| Compound | Symmetry | Case | Method | Remark | Result |
|---|---|---|---|---|---|
| La2CoRhGe4 | Amm2, orthorhombic | - | r²SCAN | - | elastic tensor component C11 168 GPa; elastic tensor component C12 56.1 GPa; elastic tensor component C13 80.2 GPa; elastic tensor component C22 152 GPa; elastic tensor component C23 61.1 GPa; elastic tensor component C33 153 GPa |
| HgAs2 | P-3m1, trigonal | - | HSE06 + SOC | - | conductivity-to-relaxation-time ratio (undoped, a direction, 300 K) 0.017 ×10¹⁸ per Ω m s; conductivity-to-relaxation-time ratio (undoped, a direction, 600 K) 0.60 ×10¹⁸ per Ω m s; conductivity-to-relaxation-time ratio (undoped, a direction, 900 K) 2.5 ×10¹⁸ per Ω m s; intrinsic c-axis conductivity per unit relaxation time (σc/τ) at T = 300 K 0.036 ×10¹⁸ per Ω m s; intrinsic c-axis conductivity per unit relaxation time (σc/τ) at T = 600 K 1.2 ×10¹⁸ per Ω m s; intrinsic c-axis conductivity per unit relaxation time (σc/τ) at T = 900 K 4.8 ×10¹⁸ per Ω m s |
| Cs3Ag7 | Cmmm | - | r²SCAN with the coupling to phonons | - | r2SCAN electronic specific heat coefficient γ, including any spin-orbit correction 9.04 mJ/(mol K²) |
| Nb(110) on Ta2C(01−11) (anti-CdI2 structure) | - | - | r²SCAN+rVV10 | - | separation work 4.21 J m-2; work of adhesion (capped at twice the metal surface energy) 4.21 J m-2; wetting angle 45.7 °; vertical distance across the interface 2.16 angstrom |
| C14H19NO5 | P-1 | - | r²SCAN+rVV10 | - | formation enthalpy -0.3 eV/atom |
| In4NPAs2 | I-4, tetragonal | - | r²SCAN+D4 | - | atomic volume 24 Å³ per atom |
| tetragonal SrNb4O6(001) deposited on rhombohedral KNdTe2(10-14) | - | - | r²SCAN+rVV10 | this method failed a lab check: work of separation | ideal work of separation (W_sep) 0.748 J m-2 |
| MgCo4O8 | C2, monoclinic | - | r²SCAN+U | - | total magnetic moment per atom 0.0 μB/atom |
| NbPdGe | I4mm | - | GGA-PBEsol | - | Debye characteristic temperature from elastic data 290.8 K |
| LaRu2Si2 | I4/mmm, tetragonal | - | r²SCAN | - | elastic tensor component C11 261 GPa; elastic tensor component C12 121 GPa; elastic tensor component C13 67.2 GPa; elastic tensor component C33 156 GPa; elastic tensor component C44 74.9 GPa; elastic tensor component C66 119 GPa |
| NdCuW2O8 | P-1, triclinic | hole-type charge carriers | HSE | - | maximum S²σ/τ at 300 K 7.5 ×10¹⁰ W/(m K² s); maximum S²σ/τ at 600 K 12 ×10¹⁰ W/(m K² s); maximum S²σ/τ at 900 K 12 ×10¹⁰ W/(m K² s) |
| BaMgBiI | R-3m, rhombohedral | - | r²SCAN+rVV10 shifted to the HSE06 gap | - | refractive index in the long-wavelength limit 2.66; electronic part of the relative permittivity (εel) 7.07; n(589 nm) 3.34; long-wavelength refractive-index anisotropy 0.078; birefringence at 589 nm 0.426; direct optical absorption onset E_onset at 1 μm⁻¹ 1.96 eV |
| Ag2GeS3 | Cmc21, orthorhombic | Ag self-interstitial (Ag_i) | DD-RSH-CAM | - | charge-state transition level (−1/+1) referenced to the VBM 1.89 eV; charge-state transition level (−1/+1) under the CBM 0.17 eV |
| Ag2Ga2Te3Se | C2, monoclinic | - | HSEsol | without LO-TO splitting | top zone-centre optical mode 232 cm^-1 |
| RbMgInCl6 | P312, trigonal | keeping the RbMgBiCl6 lattice | GGA-PBEsol | - | minimum optical phonon frequency ω_min at the Γ point (imaginary modes negative) 48.97 cm^-1; one-third of the trace of the high-frequency dielectric tensor 2.640; polarization-averaged long-wavelength refractive index 1.625; Δn (ne − no) -0.104 |
| Cs2ReBr4Cl2 | C2/m, monoclinic | - | r²SCAN+rVV10 | - | hole mass along the a-axis 2.6 m_0; hole effective mass along [010] 7.4 m_0; hole effective mass along c 8.2 m_0 |
| C12H8N2O4Pd | P21/c | - | r²SCAN+rVV10 | - | nearest-neighbour H–C distance 1.08 angstrom; nearest-neighbour C–O distance 1.23 angstrom; nearest-neighbour N–C distance 1.33 angstrom; nearest-neighbour N–Pd distance 1.99 angstrom |
| Sc3Ir | Pnma, orthorhombic | - | r²SCAN | - | atomic volume 21 Å³ per atom |
| Rb2PuO2Br4 | C2/m, monoclinic | - | HSE | - | calculated minimum direct band gap 2.27 eV |
| 4H-SiC | - | O-O pair (O_i–O_i) | r²SCAN | - | charge-state transition level (−2/0) referenced to the VBM 1.88 eV |
| Hg2BeTe3 | Cmc21, orthorhombic | hole trapped by its own lattice distortion | r²SCAN+rVV10 | no self-trapped carrier was found | trapping energy E_trap 0.00 eV |
| LiSbF6 | R-3 | Mo on Sb's site | r²SCAN with HSE06 band edges | - | charge-state transition level (0/+1) referenced to the VBM 4.38 eV; charge-state transition level (0/+1) under the CBM 3.38 eV; charge-state transition level (−1/0) referenced to the VBM 6.72 eV; charge-state transition level (−1/0) under the CBM 1.04 eV |
| NiRh6Ir5 | Cmmm | - | r²SCAN | - | formation enthalpy 0.0 eV/atom |
| Ca6Ag2NS | P21/c, monoclinic | - | r²SCAN+rVV10 | - | ΔE_hull 92 meV atom⁻¹; cohesive energy 3.56 eV/atom; calculated density 3.25 g cm⁻³ |